compound; symmetry; functional; result
C12H8Cl2FeO4S8; P-1; r2SCAN+rVV10; "⟨V_Bader⟩(Fe) 8.5 Å^3; ⟨V_Bader⟩(H) 5.9 Å^3; ⟨V_Bader⟩(C) 8.7 Å^3; ⟨V_Bader⟩(O) 16.4 Å^3; ⟨V_Bader⟩(S) 24.0 Å^3; ⟨V_Bader⟩(Cl) 32.0 Å^3"
Ti5Ga2Al; I4/mmm; DFT-r2SCAN; "⟨V_Bader⟩(Ti) 13.6 Å^3; ⟨V_Bader⟩(Ga) 19.5 Å^3; ⟨V_Bader⟩(Al) 21.4 Å^3"
NaMgScCl6; P-31c; r2SCAN+rVV10; "⟨V_Bader⟩(Na) 9.4 Å^3; ⟨V_Bader⟩(Mg) 5.4 Å^3; ⟨V_Bader⟩(Sc) 9.6 Å^3; ⟨V_Bader⟩(Cl) 31.3 Å^3"
FrNiPdF5; Imma; r2SCAN+U; "⟨V_Bader⟩(Fr) 38.0 Å^3; ⟨V_Bader⟩(Ni) 8.8 Å^3; ⟨V_Bader⟩(Pd) 18.0 Å^3; ⟨V_Bader⟩(F) 13.6 Å^3"
TlMnZrS3; Cmcm; DFT-r2SCAN; "⟨V_Bader⟩(Tl) 28.8 Å^3; ⟨V_Bader⟩(Mn) 12.3 Å^3; ⟨V_Bader⟩(Zr) 13.2 Å^3; ⟨V_Bader⟩(S) 26.8 Å^3"
Sr6Os2ON6; R-3; DFT-r2SCAN; "⟨V_Bader⟩(Sr) 18.3 Å^3; ⟨V_Bader⟩(Os) 22.5 Å^3; ⟨V_Bader⟩(O) 15.4 Å^3; ⟨V_Bader⟩(N) 16.9 Å^3"
Mg2Cu9In; R-3m; DFT-r2SCAN; "⟨V_Bader⟩(Mg) 6.2 Å^3; ⟨V_Bader⟩(Cu) 15.0 Å^3; ⟨V_Bader⟩(In) 19.2 Å^3"
Mg2Pt3Ga; R-3m; DFT-r2SCAN; "⟨V_Bader⟩(Mg) 6.2 Å^3; ⟨V_Bader⟩(Pt) 24.9 Å^3; ⟨V_Bader⟩(Ga) 12.3 Å^3"
AuCrTe2; R-3m; r2SCAN+rVV10; "⟨V_Bader⟩(Au) 34.0 Å^3; ⟨V_Bader⟩(Cr) 12.1 Å^3; ⟨V_Bader⟩(Te) 32.5 Å^3"
Sc3Pd3In2Sn; Amm2; DFT-r2SCAN; "⟨V_Bader⟩(Sc) 11.7 Å^3; ⟨V_Bader⟩(Pd) 23.6 Å^3; ⟨V_Bader⟩(In) 22.2 Å^3; ⟨V_Bader⟩(Sn) 23.4 Å^3"
Sc2MgCo2; Immm; DFT-r2SCAN; "⟨V_Bader⟩(Sc) 12.3 Å^3; ⟨V_Bader⟩(Mg) 6.9 Å^3; ⟨V_Bader⟩(Co) 26.7 Å^3"
SrCuInS3; P21/m; DFT-r2SCAN; "⟨V_Bader⟩(Sr) 18.9 Å^3; ⟨V_Bader⟩(Cu) 12.3 Å^3; ⟨V_Bader⟩(In) 15.1 Å^3; ⟨V_Bader⟩(S) 28.0 Å^3"
CsBr4Cl; I41/amd; r2SCAN+rVV10; "⟨V_Bader⟩(Cs) 42.5 Å^3; ⟨V_Bader⟩(Br) 37.5 Å^3; ⟨V_Bader⟩(Cl) 26.6 Å^3"
V6FeIr; Amm2; DFT-r2SCAN; "⟨V_Bader⟩(V) 11.2 Å^3; ⟨V_Bader⟩(Fe) 14.8 Å^3; ⟨V_Bader⟩(Ir) 21.7 Å^3"
TaMo3Se2S6; Pmm2; r2SCAN+rVV10; "⟨V_Bader⟩(Ta) 12.0 Å^3; ⟨V_Bader⟩(Mo) 13.0 Å^3; ⟨V_Bader⟩(Se) 23.3 Å^3; ⟨V_Bader⟩(S) 21.7 Å^3"
Ba2Pd3AuIn4; P-4m2; DFT-r2SCAN; "⟨V_Bader⟩(Ba) 26.9 Å^3; ⟨V_Bader⟩(Pd) 26.0 Å^3; ⟨V_Bader⟩(Au) 27.1 Å^3; ⟨V_Bader⟩(In) 23.1 Å^3"
NiPt2Zn8; Immm; DFT-r2SCAN; "⟨V_Bader⟩(Ni) 13.4 Å^3; ⟨V_Bader⟩(Pt) 20.6 Å^3; ⟨V_Bader⟩(Zn) 12.5 Å^3"
MoO2Br2; Cc; r2SCAN+rVV10; "⟨V_Bader⟩(Mo) 10.2 Å^3; ⟨V_Bader⟩(O) 14.4 Å^3; ⟨V_Bader⟩(Br) 36.0 Å^3"
Y2CuAl3; Cm; DFT-r2SCAN; "⟨V_Bader⟩(Y) 16.7 Å^3; ⟨V_Bader⟩(Cu) 23.9 Å^3; ⟨V_Bader⟩(Al) 21.4 Å^3"
Dy2Cu12Ga5; R-3m; DFT-r2SCAN; "⟨V_Bader⟩(Dy) 16.3 Å^3; ⟨V_Bader⟩(Cu) 13.8 Å^3; ⟨V_Bader⟩(Ga) 14.2 Å^3"
Sr3In2Al2; C2/m; DFT-r2SCAN; "⟨V_Bader⟩(Sr) 22.9 Å^3; ⟨V_Bader⟩(In) 48.0 Å^3; ⟨V_Bader⟩(Al) 31.1 Å^3"
FrKSb3; Fmmm; r2SCAN+rVV10; "⟨V_Bader⟩(Fr) 47.7 Å^3; ⟨V_Bader⟩(K) 23.8 Å^3; ⟨V_Bader⟩(Sb) 49.0 Å^3"
Rb2BaNpSe4; P2/m; r2SCAN+rVV10; "⟨V_Bader⟩(Rb) 30.0 Å^3; ⟨V_Bader⟩(Ba) 27.7 Å^3; ⟨V_Bader⟩(Np) 21.4 Å^3; ⟨V_Bader⟩(Se) 41.2 Å^3"
MgNiO3; Pnma; r2SCAN+U; "⟨V_Bader⟩(Mg) 4.5 Å^3; ⟨V_Bader⟩(Ni) 6.7 Å^3; ⟨V_Bader⟩(O) 10.9 Å^3"
Ba2Fe11Ge2O22; P-3m1; r2SCAN+U; "⟨V_Bader⟩(Ba) 22.8 Å^3; ⟨V_Bader⟩(Fe) 7.9 Å^3; ⟨V_Bader⟩(Ge) 7.9 Å^3; ⟨V_Bader⟩(O) 12.6 Å^3"
HfZr2NiCu2Al3; Amm2; DFT-r2SCAN; "⟨V_Bader⟩(Hf) 15.1 Å^3; ⟨V_Bader⟩(Zr) 14.8 Å^3; ⟨V_Bader⟩(Ni) 24.1 Å^3; ⟨V_Bader⟩(Cu) 22.1 Å^3; ⟨V_Bader⟩(Al) 10.7 Å^3"
V2MoIn; P4/mmm; DFT-r2SCAN; "⟨V_Bader⟩(V) 12.1 Å^3; ⟨V_Bader⟩(Mo) 18.4 Å^3; ⟨V_Bader⟩(In) 21.3 Å^3"
C12H18Cl4N4Zn; P-1; r2SCAN+rVV10; "⟨V_Bader⟩(N) 15.2 Å^3; ⟨V_Bader⟩(H) 5.4 Å^3; ⟨V_Bader⟩(Zn) 12.3 Å^3; ⟨V_Bader⟩(C) 9.8 Å^3; ⟨V_Bader⟩(Cl) 33.8 Å^3"
C13H8F2N4S; C2/c; r2SCAN+rVV10; "⟨V_Bader⟩(C) 10.1 Å^3; ⟨V_Bader⟩(H) 6.5 Å^3; ⟨V_Bader⟩(N) 11.7 Å^3; ⟨V_Bader⟩(S) 31.6 Å^3; ⟨V_Bader⟩(F) 15.8 Å^3"
Au5Zn2Al3; P-1; DFT-r2SCAN; "⟨V_Bader⟩(Au) 24.2 Å^3; ⟨V_Bader⟩(Zn) 13.2 Å^3; ⟨V_Bader⟩(Al) 7.3 Å^3"
Ni9ZnSi2; P4/mmm; DFT-r2SCAN; "⟨V_Bader⟩(Ni) 10.6 Å^3; ⟨V_Bader⟩(Zn) 10.4 Å^3; ⟨V_Bader⟩(Si) 10.7 Å^3"
C10H4Cl4O2; I41/a; r2SCAN+rVV10; "⟨V_Bader⟩(C) 10.6 Å^3; ⟨V_Bader⟩(H) 3.7 Å^3; ⟨V_Bader⟩(O) 14.9 Å^3; ⟨V_Bader⟩(Cl) 29.3 Å^3"